Within r²SCAN with spin–orbit coupling, hole carriers in yttrium tantalate (P2$_1$/c) is found to have a S (300 K, doping 1e+18 cm⁻³) of 722 uV/K, a S (300 K, doping 1e+19 cm⁻³) of 524 uV/K, a S (300 K, doping 1e+20 cm⁻³) of 330 uV/K and a S (300 K, doping 1e+21 cm⁻³) of 162 uV/K. Yb2Te5O13 (P-1) was studied in r²SCAN+rVV10, where its enthalpy of formation equals -1.80 eV per atom. Within r²SCAN+rVV10, Cs2HgZn2SiTe6 (C2/c) is found to have an enthalpy of formation of -0.63 eV per atom. Within DFT-r2SCAN, La$_2$AlGe (P2$_1$/m) is found to have a magnetic moment of 0.00 μB/atom. Within r²SCAN+rVV10, KSrCdBr$_5$ (C2/c) is found to have an energy separation between the two highest valence bands of 0.03 eV. amorphous Co$_{71}$Ta$_{20}$Zr$_9$ was studied in DFT-r2SCAN (remark: a learned potential made the glass), where its density equals 10.9 g cm⁻³. Ca$_2$Cu (Pnma) was studied in DFT-r2SCAN, where its L* value equals 88, its a* value equals -5, its b* value equals 14 and its chroma in the CIE L*a*b* colour space equals 15. gadolinium cuprate (Cmce) was studied in DFT-r2SCAN, where its O a-axis RMS displacement at 298 K equals 0.103 Å, its root-mean-square displacement of oxygen atoms along b at 298 K equals 0.078 Å and its r.m.s. amplitude of thermal vibration of O along the c-axis at T = 298 K equals 0.079 Å. Tl2YInI6 (R3) was studied in r²SCAN+rVV10, where its volume per atom equals 44.4 Å3/atom. monoclinic LiRb₂BP₂ (C2/m) was studied in r²SCAN with spin–orbit coupling, where its SOC-induced valence-band spin splitting equals 0.00 meV, its valence-band linear Rashba/Dresselhaus spin-splitting coefficient equals 0.00 eV Å, its conduction-band spin splitting equals 0.00 meV and its conduction-band spin-splitting coefficient α equals 0.00 eV Å. Within DFT-HSE06, Ba$_2$AlS$_4$ (P-1) is found to have a calculated band gap of 2.89 eV. SrAg$_2$InS$_4$ (I-42m) was studied in DFT-r2SCAN, where its bulk modulus K equals 55 GPa. Within DFT-PBEsol, ordered Ga$_{1.5}$Al$_{0.5}$NP (R3m) is found to have an elastic stiffness c33 of 253.0 GPa, an elastic stiffness c44 of 52.39 GPa, an isotropic Poisson ratio (VRH) of 0.290 and a calculated Vickers hardness (empirical relation) of 8.147 GPa. Within DFT-r2SCAN, a neutral missing arsenic atom (V$_\text{As}$) in zinc blende aluminum arsenide (F-43m) (As-rich) is found to have a ΔE$_f$ of 4.80 eV. Within DFT-r2SCAN, Li$_5$SbO$_4$ (C2/m) is found to have an enthalpy of formation of -1.78 eV per atom. Within r²SCAN+rVV10, YVSe4 (P-1) (at 300 K) is found to have a grain-interior phonon thermal conductivity parallel to a at 100 nm grain size of 1.6 W/m-K, a lattice contribution to the thermal conductivity along b within one grain of size 100 nm of 1.2 W/m-K and a c-axis κ$_{ph}$ within one 100 nm crystallite of 0.47 W/m-K. Within DFT-r2SCAN, triclinic AlAg₂SbS₄ (P1) (remark: signs depend on the cell's orientation) is found to have a frequency-doubling coefficient d$_{14}$ of 31.7 pm/V, a frequency-doubling coefficient d$_{11}$ of 30.6 pm/V, a frequency-doubling coefficient d$_{12}$ of 17.6 pm/V, a frequency-doubling coefficient d$_{16}$ of -9.61 pm/V, a frequency-doubling coefficient d$_{32}$ of 7.32 pm/V and a frequency-doubling coefficient d$_{22}$ of -6.97 pm/V. Within DFT-r2SCAN, La2Ag2O2TeSe (P4mm) (at 300 K) is found to have a lattice component of thermal conductivity (κ$_l$) of 1.4 W/m-K, an isotopically pure lattice thermal conductivity of 1.4 W/m-K, a lattice thermal conductivity including grain-boundary scattering (100 nm grains) of 1.2 W/m-K, a phonon thermal diffusivity D$_{ph}$ of 0.76 mm²/s, an isochoric heat capacity Cv of 1.81 MJ/(m³ K) and a heat-capacity-weighted mean anharmonic linewidth relative to frequency (%) of 6.9. MgZrIrIn (F-43m) (-3% uniaxial strain along [110]) was studied in DFT-PBEsol, where its lowest Γ-point phonon frequency excluding acoustic modes (imaginary reported as negative) equals 127.8 cm⁻¹. Sc$_3$ZrCo$_8$ (R3m) was studied in r²SCAN+rVV10, where its density of electronic states g(E) within roughly 0.4 eV on either side of the Fermi level equals 1.247 states/eV per atom. Within DFT-r2SCAN, AgZnPO4 (I-4) is found to have a lowest Γ-point phonon frequency excluding acoustic modes (imaginary reported as negative) of 76.66 cm⁻¹, a mean clamped-ion dielectric constant of 2.901, a directionally averaged long-wavelength refractive index of 1.703 and an optical birefringence (extraordinary minus ordinary) of -0.011. TaW2Mo (Immm) was studied in DFT-r2SCAN, where its L* value equals 79, its a* value equals 1, its b* value equals 2 and its chroma in the CIE L*a*b* colour space equals 3. Within DFT-r2SCAN, YInTiO$_5$ (Pnma) is found to have a density of 5.60 g cm⁻³, a decomposition energy (negative if stable) of 12 meV per atom and a cohesive energy per atom of 6.25 eV per atom. Within DFT-r2SCAN, wurtzite cadmium telluride (P6$_3$mc) (+3% biaxial strain in the (11-20) plane) is found to have a lowest Γ-point phonon frequency excluding acoustic modes (imaginary reported as negative) of 30.85 cm⁻¹. Au$_3$TaTe$_4$ (P-43m) (temperature: 300) was studied in r²SCAN+rVV10, where its largest principal value of the r2SCAN BTE lattice thermal conductivity tensor at 300 K equals 1.82 W/m-K, its isotopically pure average lattice thermal conductivity at 300 K (r2SCAN, BTE) equals 1.82 W/m-K, its Γ$_{4ph}$/Γ$_{total}$ of heat-carrying phonons at 300 K (r2SCAN, BTE) equals 20.9 %, its thermal-conductivity-weighted median phonon mean free path at 300 K from r2SCAN BTE calculations equals 89.8 nm, its κ$_L$ along a at 300 K (BTE, r2SCAN) equals 1.82 W/m-K and its κ$_{lat}$,b (300 K, BTE, r2SCAN) equals 1.82 W/m-K. Hole carriers in zirconium trisulfide (Cmcm) was studied in HSE06 with spin–orbit coupling, where its S (300 K, doping 1e+18 cm⁻³) equals 559 uV/K, its S (300 K, doping 1e+19 cm⁻³) equals 364 uV/K, its S (300 K, doping 1e+20 cm⁻³) equals 190 uV/K and its S (300 K, doping 1e+21 cm⁻³) equals 92 uV/K. A nitrogen substitutional on oxygen adjacent to a nitrogen substitutional on oxygen (N$_\text{O}$–N$_\text{O}$) in anatase titanium dioxide (I4$_1$/amd) was studied in DFT-HSE06 (remark: N_O–N_O(+6) may not be converged; a level of N_O–N_O may be missing), where its net spin moment at charge +6 equals 0 μB. Within r²SCAN+U, LiFeCr$_4$O$_8$ (F-43m) is found to have an energy above the convex hull of 0.0 meV per atom and a density of 4.65 g cm⁻³. Within the study of a defect (r²SCAN+rVV10, against HSE06's band edges, with one trapped carrier's self-interaction removed), a nitrogen substitutional on selenium (N$_\text{Se}$) in In$_3$AsSe$_6$ (P-1) is found to have an E$_{form}$ (mid-gap Fermi level, growth conditions favoring the defect) of 2.82 eV. Within DFT-r2SCAN, KOsOF4 (C2/m) is found to have an Os-site μ$_{spin}$ magnitude (incl. SOC) of 1.02 μB. Cu$_3$VTe$_2$S$_2$ (Cmm2) was studied in r²SCAN with spin–orbit coupling, where its SOC-induced valence-band spin splitting equals 8 meV, its valence-band linear Rashba/Dresselhaus spin-splitting coefficient equals 0.24 eV Å and its conduction-band spin splitting equals 0.00 meV. La$_3$PS$_6$ (Cmc2$_1$) was studied in r²SCAN+rVV10, where its elastic constant C$_{11}$ equals 91.8 GPa, its elastic constant C$_{12}$ equals 37.2 GPa, its elastic constant C$_{13}$ equals 28.5 GPa, its elastic constant C$_{22}$ equals 81.5 GPa, its elastic constant C$_{23}$ equals 26.6 GPa and its elastic constant C$_{33}$ equals 74.6 GPa.